Calculated properties

Formula	Symmetry	Theory	Remark	Result
tetragonal LaTi₂TaO₈	I4̄m2	PBEsol+U	-	unit cell volume (24 atoms) 314.0 Å³
4H diamond (carbon)	P6₃/mmc	PET-MAD-S 1.6 (machine-learned potential)	-	cell volume V (8 atoms) 45.11 Å³
rhombohedral CrCo₂Cu	R3̄m	DFT-PBE	-	unit cell volume (hexagonal axes) 399.2 Å³; number of atoms in the cell 36
orthorhombic MgP₂H₄	Pna2₁	DFT-PBEsol	-	conventional cell volume (Z = 4) 548.5 Å³; volume per atom 19.59 Å³
half-Heusler DyPtSb	-	DFT-PBEsol	-	unit cell volume (Z = 4) 279.2 Å³; volume per atom 23.27 Å³
monoclinic Ba₈Br₁₅	Pm	r2SCAN+rVV10	-	cell volume 789.8 Å³; number of atoms in the cell 23
rhombohedral AuNi₂IO₆	R3	PET-OMat-S (machine-learned potential)	-	volume of the unit cell (hexagonal axes) 362.7 Å³; number of atoms in the cell 30
tetragonal SrCoMgGa₂	P4/mmm	DFT-PBEsol	-	conventional cell volume (Z = 1) 101.1 Å³
hexagonal Cd₃Y₃RhCuZn	P6̄2c	DFT-r2SCAN	-	unit cell volume 379.4 Å³; number of formula units Z 2
MoPt2-type CrNi2	Immm	HISS	-	volume of the conventional unit cell (Z = 2) 61.82 Å³
tetragonal Ti₄Pd₄Au₃	I4/mmm	EAM (force field)	doubtful: it relaxed to a cell whose proportions differ from the given one's by over 8%	cell volume V 373.5 Å³; number of formula units Z 2; volume per atom 16.98 Å³
Zn8SeTe7	Pmm2	DFT-r2SCAN	-	cell volume 444.9 Å³; number of formula units Z 1
monoclinic PtCu₅	C2/m	MEAM (force field)	-	cell volume 149.5 Å³; number of formula units Z 2
triclinic Ag₂SnAsSe₄	P1	DFT-r2SCAN	-	volume of the unit cell (8 atoms) 187.1 Å³; volume per atom 23.39 Å³
Mg5HfPd6	Immm	DFT-r2SCAN	-	unit cell volume 390.0 Å³; number of atoms in the cell 24; volume per atom 16.25 Å³
trigonal dititanium carbide (Ti₂C)	P3̄m1	PET-MAD-S 1.6 (machine-learned potential)	-	cell volume (Z = 1) 39.69 Å³; volume per atom 13.23 Å³
orthorhombic Rb₂MgH₄	Pnma	r2SCAN+rVV10	-	cell volume V (28 atoms) 556.4 Å³
Cs2Zn2SnTe4	C2/m	PET-OMAD-S (machine-learned potential)	-	volume of the conventional unit cell 623.4 Å³; number of atoms in the cell 18; volume per atom 34.63 Å³
monoclinic V₁₆AlIn	C2/m	DFT-r2SCAN	-	unit cell volume 500.8 Å³; number of formula units Z 2
Mo3SiP2	P-6m2	DFT-r2SCAN	-	cell volume V 87.30 Å³; number of atoms in the cell 6
tetragonal LiInHf₂S₆	I4₁/amd	r2SCAN+rVV10	-	unit cell volume (Z = 8) 1752 Å³
hexagonal ordered AlIn₀.₅Ga₀.₅O₃	P6̄m2	SevenNet-0 (machine-learned potential)	-	cell volume V (10 atoms) 111.8 Å³
CsO3	P21/c	MACE-MPA-0 (machine-learned potential)	-	unit-cell volume (Z = 4) 372.0 Å³
ZnGeO2	Cm	vdW-DF-cx	-	unit-cell volume (16 atoms) 199.1 Å³; volume per atom 12.44 Å³